First-principles data

With revPBE+D3, we obtain for trigonal barium magnesium tantalate (Ba₃MgTa₂O₉) (space group P-3m1) a unit cell volume (Z = 1) of 206.2 Å³ and a volume per atom of 13.75 Å³.
Calculations on WNi2Co (space group Ama2) with r2SCAN (remark: doubtful: the cells may be in different spin or electronic states, so their differences needn't come from the stated change) yield a unit cell volume (16 atoms) of 183.4 Å³.
Calculations on tetragonal WMo₂ (space group I4/mmm) with PBE yield a unit cell volume (6 atoms) of 95.21 Å³.
Calculations on hexagonal ordered W₀.₇₅Mo₀.₂₅S₂ (space group P-6m2) with r2SCAN+rVV10 yield a unit cell volume (12 atoms) of 217.3 Å³.
With r2SCAN+rVV10, we obtain for monoclinic Cs₂Ac₂US₆ (space group C2/m) a unit cell volume of 784.1 Å³ and a number of formula units Z of 2.
Calculations on orthorhombic BaSi₂B₂O₈ (space group Pnma) with r2SCAN yield a unit cell volume of 606.8 Å³ and a number of formula units Z of 4.
Calculations on cubic YWF₆ (space group Fm-3m) with OFR2 yield a unit cell volume of 590.5 Å³ and a number of atoms in the cell of 32.
Calculations on LaAu2Zn2 (space group I4/mmm) with MACE-MPA-0 (machine-learned potential) yield a unit cell volume (Z = 2) of 211.7 Å³.
With SevenNet-0 (machine-learned potential), we obtain for orthorhombic Al₂InGaP₃Sb (space group Amm2) a unit cell volume of 384.9 Å³, a number of formula units Z of 2 and a volume per atom of 24.06 Å³.
With HSE06, we obtain for Ti5TaAu2 (space group P-4m2) a unit cell volume (8 atoms) of 132.6 Å³ and a volume per atom of 16.57 Å³.
Calculations on monoclinic YLu₂F₃Br₆ (space group C2/m) with r2SCAN+D3(BJ)-ATM yield a unit cell volume (24 atoms) of 669.4 Å³.
With PBE+rVV10L, we obtain for rock-salt tin monophosphide (space group Fm-3m) a unit cell volume (Z = 4) of 172.5 Å³.
With HSE06, we obtain for cubic SrMgYTaO₆ (space group F-43m) a unit cell volume (Z = 4) of 488.0 Å³ and a volume per atom of 12.20 Å³.
With r2SCAN, we obtain for RbPrO2 (space group R-3m) a unit cell volume (hexagonal axes) of 231.8 Å³ and a number of atoms in the cell of 12.
With PBEsol, we obtain for AlB2-type chromium diboride (space group P6/mmm) a unit cell volume of 22.14 Å³ and a number of formula units Z of 1.
With PET-OMAD-S (machine-learned potential), we obtain for In3Al3As5Sb (space group Cm) a unit cell volume (Z = 2) of 633.2 Å³ and a volume per atom of 26.38 Å³.
Calculations on cubic In₄SnSe₄ (space group Pa-3) with r2SCAN yield a unit cell volume (72 atoms) of 2154 Å³.
Calculations on orthorhombic BaZnSiS₄ (space group Ama2) with r2SCAN+rVV10 yield a unit cell volume of 689.6 Å³, a number of atoms in the cell of 28 and a volume per atom of 24.63 Å³.
Calculations on monoclinic Sc₂GaN₃ (space group C2/m) with PBEsol yield a unit cell volume (24 atoms) of 254.7 Å³.
Calculations on orthorhombic Ni₂AuSn (space group Amm2) with r2SCAN yield a unit cell volume (16 atoms) of 237.0 Å³.
Calculations on tetragonal LaNiSi (space group I4₁md) with MACE-MPA-0 (machine-learned potential) yield a unit cell volume of 246.5 Å³ and a number of formula units Z of 4.
Calculations on tetragonal Fe₃PtPd₂ (space group P4/mmm) with PET-OMat-S (machine-learned potential) yield a unit cell volume of 83.15 Å³ and a number of atoms in the cell of 6.
With r2SCAN, we obtain for HfAl (space group Pnma) a unit cell volume of 149.3 Å³ and a number of atoms in the cell of 8.
Calculations on trigonal Sb₂SiS₆ (space group P-31c) with r2SCAN+rVV10 yield a unit cell volume of 400.3 Å³, a number of formula units Z of 2 and a volume per atom of 22.24 Å³.